Computed values

Calculations on orthorhombic Cs6SeTe2 in Immm with r2SCAN+rVV10 yield a mean electron mass of 0.34 electron masses.
Calculations on triclinic C20H24Cl4N6Zn2 in P-1 with r2SCAN+rVV10 yield a mean electron mass of 5.70 electron masses.
With r2SCAN+rVV10, we obtain for K2Ca3Br8 in C2/m a mean electron mass of 0.43 electron masses.
Calculations on rhombohedral Cr2Se3 in R-3c with r²SCAN yield a mean electron mass of 1.40 electron masses.